Calculated properties

Formula  Space group  Case  Method  Remark  Intragrain lattice thermal conductivity along a for a grain size of 100 nm [W/(m·K)]  Lattice contribution to the thermal conductivity along b within one grain of size 100 nm [W/(m·K)]  Intragranular κ_lat along the c axis (grain size 100 nm) [W/(m·K)]
MnGaSe3  Cmc21  for T = 600 K  r2SCAN+rVV10  metallic, and in good metals electrons carry most of the heat; the lattice part leaves out scattering by electrons, so may be too high  2.4  0.28  1.8
HgCdS2  I-42d  at 300 K  r2SCAN+rVV10  -  0.59  0.59  0.64
Cd2OSe  I-42d  at 300 K  r2SCAN  -  2.1  2.1  1.9
FePdPt2O6  Cmmm  for T = 300 K  r2SCAN+U  -  12  10  23
ordered K0.25Li0.75BO2  R-3  for T = 300 K  r2SCAN  -  1.8  1.8  1.5
Cs3LaY2S6  C2/m  at 300 K  r2SCAN+rVV10  -  2.1  2.0  1.3
holmium aluminate  Pnma  for T = 600 K  r2SCAN  -  3.7  4.5  4.1
mercury tetraborate  Pmn21  for T = 300 K  r2SCAN  -  3.8  7.1  6.8
Sr3Te2Se  P-3m1  for T = 600 K  r2SCAN+rVV10  -  2.4  2.4  2.6
BaCaGaF7  P2/c  for T = 300 K  r2SCAN  -  1.2  1.1  1.0
MnPd3O8  R-3m  for T = 600 K  r2SCAN  -  16  16  15
Sr3YRhO6  R-3c  for T = 600 K  r2SCAN  -  2.1  2.1  3.8
Mn2V3O8  C2/m  for T = 600 K  r2SCAN+U  -  2.2  2.5  3.2
Al2SiTe  I-42d  for T = 300 K  r2SCAN+rVV10  -  6.4  6.4  5.3
palladium(II) selenide  P42/m  for T = 600 K  r2SCAN  -  3.0  3.0  2.1
K2MgF4  I4/mmm  at 300 K  r2SCAN  -  4.1  4.1  1.7